Al3GaN3As (space group Pm); HSE06; average DOS within approximately ±0.2 eV of the Fermi level 0.057 states/eV per atom
ScSbSe (space group P4/nmm), [001] axis strained uniaxially by +4.5%; LDA; average DOS within approximately ±0.2 eV of the Fermi level 0.391 states/eV per atom; axial stress under uniaxial loading (tensile positive) 4.414 GPa
hafnium vanadium aluminum carbide (Hf3VAl2C2) (space group P3m1), (11-20) slab, 6.3 Å slab; r²SCAN; average DOS within approximately ±0.2 eV of the Fermi level 0.581 states/eV per atom
SrPbBi2 (space group P4/mmm), on the lattice of SrGaBi2; LDA; average DOS within approximately ±0.2 eV of the Fermi level 0.589 states/eV per atom; mean carrier speed at the Fermi energy 7.177 10⁵ m/s
niobium titanium bismuth antimonide (Nb2Ti2BiSb) (space group I4mm); LDA; average DOS within approximately ±0.2 eV of the Fermi level 0.779 states/eV per atom
Ni-Pd-Sn compound Ni2PdSn (space group Ama2), at 4 GPa; r²SCAN; average DOS within approximately ±0.2 eV of the Fermi level 0.491 states/eV per atom
C11b niobium disilicide, under +4.5% shear between [100] and [001]; r2SCAN+SOC; average DOS within approximately ±0.2 eV of the Fermi level 0.291 states/eV per atom; mean carrier speed at the Fermi energy 7.244 10⁵ m/s
MgYPt2Si2 (space group P-3m1); vdW-DF-C09; average DOS within approximately ±0.2 eV of the Fermi level 0.391 states/eV per atom
Ru-Ni-Pd-Al compound Ru4NiPdAl4 (space group Amm2); WC; average DOS within approximately ±0.2 eV of the Fermi level 1.092 states/eV per atom
Ti-Pd compound TiPd2 (space group I4/mmm), [001] axis strained uniaxially by -1%; TPSS; average DOS within approximately ±0.2 eV of the Fermi level 0.696 states/eV per atom; mean carrier speed at the Fermi energy 3.156 10⁵ m/s; E(ε) − E(0) 0.812 meV/atom; axial stress under uniaxial loading (tensile positive) -1.556 GPa
L12 Pd3Pt (space group Pm-3m), (001) biaxial strain, ε = -2%; MS-B86bl; average DOS within approximately ±0.2 eV of the Fermi level 1.729 states/eV per atom; E(ε) − E(0) 7.484 meV/atom; mean biaxial stress (tension positive) -4.335 GPa
Lu-Pd-Al compound LuPd5Al2 (space group I4/mmm); GGA-PBEsol; average DOS within approximately ±0.2 eV of the Fermi level 0.250 states/eV per atom
CsCl-type PtSc, (1 1 0) slab, 13.8 Å slab; r2SCAN+SOC; average DOS within approximately ±0.2 eV of the Fermi level 0.577 states/eV per atom
Ta5W4Co (space group P4/mmm); GGA-PBEsol; average DOS within approximately ±0.2 eV of the Fermi level 0.659 states/eV per atom; Hill-averaged shear modulus GH 83.51 GPa; isotropic Young's modulus in the Voigt–Reuss–Hill (VRH) scheme 226.1 GPa; second-order elastic constant C11 395.9 GPa; second-order elastic constant C12 203.7 GPa; second-order elastic constant C13 178.7 GPa
CoNi2Al (space group P4/mmm), on the lattice of CoNi2Ga; WC; average DOS within approximately ±0.2 eV of the Fermi level 1.053 states/eV per atom; mean carrier speed at the Fermi energy 2.140 10⁵ m/s; DOS spin polarization near EF -64.36 %; largest local spin magnetic moment μ_spin 1.148 μB
Ti-Nb compound TiNb4 (space group C2/m), [100] axis strained uniaxially by -0.8%; HSE06; average DOS within approximately ±0.2 eV of the Fermi level 1.047 states/eV per atom; E(ε) − E(0) 0.669 meV/atom; axial stress under uniaxial loading (tensile positive) -1.259 GPa
W-Cu-Al compound WCu4Al3, (110) slab, thickness of about 8 Å, with substitution of the outermost Al by Pt; HSE06; average DOS within approximately ±0.2 eV of the Fermi level 0.355 states/eV per atom
VF2Cl2 (space group P2/c), at 6 GPa; LDA; average DOS within approximately ±0.2 eV of the Fermi level 0.660 states/eV per atom; DOS spin polarization near EF 100 %; largest local spin magnetic moment μ_spin 1.129 μB
W-Ru compound WRu3 (space group I4/mmm); TM; average DOS within approximately ±0.2 eV of the Fermi level 0.846 states/eV per atom; mean carrier speed at the Fermi energy 4.898 10⁵ m/s
Ba-Sr-Pd-Ag compound BaSrPdAg (space group Amm2), (001) biaxial strain, ε = -1%; GGA-PBEsol; average DOS within approximately ±0.2 eV of the Fermi level 0.513 states/eV per atom; mean carrier speed at the Fermi energy 5.014 10⁵ m/s; E(ε) − E(0) 1.063 meV/atom; mean biaxial stress (tension positive) -0.565 GPa
Mo-Al compound Mo3Al5 (space group Cmmm); r²SCAN; average DOS within approximately ±0.2 eV of the Fermi level 0.615 states/eV per atom; Hill-averaged shear modulus GH 78.68 GPa; isotropic Young's modulus in the Voigt–Reuss–Hill (VRH) scheme 204.3 GPa; polycrystalline Poisson's ratio ν (Hill average) 0.298; polycrystalline longitudinal elastic wave velocity vl 6.836 km/s; polycrystalline shear wave velocity 3.665 km/s
Rh-Ga-Sn compound Rh2Ga2Sn (space group P-3m1); vdW-DF3-opt1; average DOS within approximately ±0.2 eV of the Fermi level 0.564 states/eV per atom
Ca-Rh-Pd compound Ca5RhPd4 (space group P4/mmm); GGA-PBEsol; average DOS within approximately ±0.2 eV of the Fermi level 0.379 states/eV per atom; Hill-averaged shear modulus GH 27.60 GPa; isotropic Young's modulus in the Voigt–Reuss–Hill (VRH) scheme 72.82 GPa; second-order elastic constant C11 100.5 GPa; second-order elastic constant C12 52.95 GPa; second-order elastic constant C13 52.73 GPa
Mg6PtGa2 (space group P-62m); r2SCAN+D3(BJ) (remark: doubtful); average DOS within approximately ±0.2 eV of the Fermi level 0.318 states/eV per atom